Simulation summary

| Formula | Space group | System | Method | Result |
|---|---|---|---|---|
| Ti5CrMn6 | Immm | at 10 GPa | r²SCAN+rVV10 | theoretical band gap 0.00 eV |
| WCl3Br | C2/m | I substituting for Cl (2-fold site), 16.7% I | evGW0@r²SCAN | theoretical gap between filled and empty levels 1.309 eV |